Computed values

K2ZnBr3Cl [No. 11] by r2SCAN+rVV10 → hull distance 5 meV per atom, cohesive energy E_c 3.01 eV/atom, theoretical density 3.23 g/cm3